Computed values

According to r2SCAN+rVV10, C22H24CoN4O8 (space group P-1) has a hole effective mass at 6° from the a axis of 37 m_e.
At the r2SCAN level, GdSF (space group P4/nmm) shows a hole effective mass mh* in the (001) plane of 0.52 m_e and a hole eff. mass (c direction) of 6.3 m_e.
At the r2SCAN level, the (110) face of Y11In6Ge4 (space group I4/mmm) (terminated by Y4In6Ge2 over Y4In and, on the other side, terminated by Y4In over Y5Ge2) shows a surface energy γ̄ (mean of top and bottom surfaces) of 1.21 J m⁻² and a mean direction-averaged surface stress (tensile positive) of 0.9 N/m.
According to r2SCAN, the (0001) face of NiAs-type NiTe (terminated by a half layer of Te over Ni) has an atom-projected moment m of the Ni atoms closest to the surface of 0.11 μ_B.
At the HSE06 level, Li2SrSnSe4 (space group I-42m) shows a calculated Eg (direct) of 2.62 eV and a calculated energy gap including spin-orbit interaction of 2.61 eV.
According to r2SCAN+U+rVV10, C8H18N2O12Se2V2 (space group P-1) has an elastic stiffness C11 of 50.1 GPa, an elastic stiffness C12 of 12.6 GPa, an elastic stiffness C13 of 16.3 GPa, an elastic stiffness C22 of 42.2 GPa, an elastic stiffness C23 of 15.1 GPa and an elastic stiffness C33 of 61.9 GPa.
At the r2SCAN+rVV10 level, Rb5PSe4Cl2 (space group Amm2) shows a conduction-band effective mass of 1.40 m_e.
At the r2SCAN level, BaAu2Zn6 (space group P4/mmm) shows a Ba 5d projected DOS at the Fermi level (states/eV per Ba atom) of 0.61, an Au 5d projected DOS at the Fermi level (states/eV per Au atom) of 0.066 and a Zn 3d projected DOS at the Fermi level (states/eV per Zn atom) of 0.005.
At the r2SCAN+rVV10 level, KNa2CuBr4 (space group Cmcm) shows a zz component of the K electric-field-gradient tensor in its principal axis system of 0.141 ×10²¹ V/m², an asymmetry parameter of the electric field gradient at K of 0.27, a magnitude of CQ(K) of 0.206 MHz, a K NQR frequency ν_NQR (highest line) of 0.104 MHz, a zz component of the Na electric-field-gradient tensor in its principal axis system of 0.36 ×10²¹ V/m² and an asymmetry parameter of the electric field gradient at Na of 0.14.
According to r2SCAN, ZrCuAl (space group Imm2) has a reflectivity for light of wavelength 450 nm of 42 %, a reflectivity for light of wavelength 550 nm of 47 %, a reflectivity for light of wavelength 633 nm of 48 % and a reflectivity for light of wavelength 650 nm of 49 %.
At the r2SCAN+rVV10 level, Y4SiSbSe2 (space group P2/m) shows an interband ε2 at 3 eV of 8.1 and an interband ε2 at 5 eV of 7.9.
At the r2SCAN level, a slab model of the (110) surface of ScPtSn (slab thickness of about 9 Å) shows a calculated Eg of 0.00 eV.
At the LDA level, FeIrNi6 (space group P4/mmm) (remark: doubtful) shows a MAE (positive for easy axis) of 0.026 meV atom⁻¹ and a Ku of 0.383 MJ/m³.
According to r2SCAN, WCdInF6 (space group P312) (remark: doubtful: the cells may be in different spin or electronic states, so their differences needn't come from the stated change) has a lowest zone-center optical phonon frequency (negative if imaginary) of -26.82 cm^-1.
According to r2SCAN, Hf2FeGa (space group P4/mmm) has a bulk resistivity times mean free path along the axis where the product is largest of 44.4 ×10⁻¹⁶ Ω m².
At the PBEsol with spin–orbit coupling level, InTe (space group Fm-3m) shows a superconducting critical temperature Tc at μ* = 0.10 of 2.6 K and a superconducting critical temperature Tc at μ* = 0.16 of 1.2 K.
At the GFN1-xTB (tight binding) level, Zr2SSe3 (space group Pmm2) (remark: doubtful: it relaxed to a cell whose proportions differ from the given one's by over 8%) shows a calculated Eg of 0.00 eV.
At the r2SCAN with HSE06 band edges level, a manganese-on-silicon substitution (Mn_Si) in BaSi7P10 (space group P1) (Wyck. 1a, frac. coords. 0.41 0.3 0.74, most defect-favoring growth limit) (remark: further charges may be stable) shows an E_f(q = 0, EF = E_VBM) of 1.58 eV, an E_f(q = -1, EF = E_VBM) of 1.88 eV and an E_f(q = -2, EF = E_VBM) of 3.18 eV.
According to r2SCAN+rVV10, a-Ge0.15Se0.35S0.5 (remark: a learned potential made the glass) has a harmonic heat capacity at 500 K of 0.440 J/(g K) and a harmonic heat capacity at 600 K of 0.445 J/(g K).
According to r2SCAN with spin–orbit coupling, holes in Zr2TeS3 (space group C2/m) (remark: The undoped crystal's own electrons and holes change the coefficient by 10 μV/K or more up to 10¹⁹ per cm³ at 300 K, up to 10²⁰ at 600 K and up to 10²⁰ at 900 K, and the second set's often at heavier doping and lower temperature too. Those values hang on the gap, and on giving electrons and holes the same relaxation time. r2SCAN usually makes a gap too narrow. HSE06 gives these bands a gap of 0.39 eV) has a 900 K Seebeck coefficient when doped to 1e+18 carriers per cubic centimeter of 61 uV/K, a 900 K Seebeck coefficient when doped to 1e+19 carriers per cubic centimeter of 67 uV/K, a 900 K Seebeck coefficient when doped to 1e+20 carriers per cubic centimeter of 100 uV/K and a 900 K Seebeck coefficient when doped to 1e+21 carriers per cubic centimeter of 34 uV/K.
According to r2SCAN, Pb2Mg(BO3)2 (space group C2/m) has a 2p-projected electron count per O site in the occupied bands of 5.0 and a DOS-weighted average of E − E_VBM over occupied O 2p states of -3.00 eV.
According to r2SCAN, Sr2Cu3Si (space group Pmm2) has a zz component of the Si electric-field-gradient tensor in its principal axis system of 1.38 ×10²¹ V/m² and an asymmetry parameter of the electric field gradient at Si of 0.69.
According to r2SCAN, V2CrPd (space group P4/mmm) has a 3d-projected electron count per V site in the occupied bands of 3.8, a vanadium 3d band centre (filled states only, Fermi level at zero) of -1.91 eV, a 3d-projected electron count per Cr site in the occupied bands of 5.2, a chromium 3d band centre (filled states only, Fermi level at zero) of -2.01 eV, a 4d-projected electron count per Pd site in the occupied bands of 9.2 and a palladium 4d band centre (filled states only, Fermi level at zero) of -4.04 eV.
At the r2SCANh level, CaLaAgTe3 (space group Cmcm) shows a calculated Eg of 1.69 eV.
According to r2SCAN, Mo6Fe6C (space group Fd-3m) has a zz component of the Mo electric-field-gradient tensor in its principal axis system of 5.13 ×10²¹ V/m², an asymmetry parameter of the electric field gradient at Mo of 0.23, a magnitude of CQ(Mo) of 2.73 MHz, a Mo NQR frequency ν_NQR (highest line) of 0.810 MHz and a zz component of the C electric-field-gradient tensor in its principal axis system of 0.00 ×10²¹ V/m².
At the PET-OMAD-S (machine-learned potential) level, Ag5Si3 (space group C2/m) shows a V/N of 16.6 Å^3/atom.
According to r2SCAN+U+rVV10, Na2GaTiCl6 (space group P1) has a Ti magnetic moment of 0.84 μ_B.
At the r2SCAN+U level, RbMn2Ti2O7 (space group Imm2) shows a mean Bader basin volume V_Bader of Rb of 22.9 Å^3, a mean Bader basin volume V_Bader of Mn of 9.2 Å^3, a mean Bader basin volume V_Bader of Ti of 7.7 Å^3 and a mean Bader basin volume V_Bader of O of 14.4 Å^3.
According to M06-SX, LiTiRhSn (space group F-43m) has a V/N of 15.1 Å^3/atom.
According to r2SCAN, Zn2Sb (space group C2/m) has a mean net atomic charge of Zn from Bader analysis of 0.13 e and a mean net atomic charge of Sb from Bader analysis of -0.27 e.
According to HSE06, HgP2 (space group P63/mmc) has a calculated Eg (direct) of 0.51 eV and a calculated minimum direct band gap with spin-orbit coupling of 0.49 eV.
At the r2SCAN+U and HSE06 level, LiNbO3-type FeScO3 shows a largest thickness-shear coupling k² of 1.4 %, a highest e31,f under substrate clamping of 0.24 C/m² and an energy-harvesting figure of merit FOM_max of 0.3 GPa.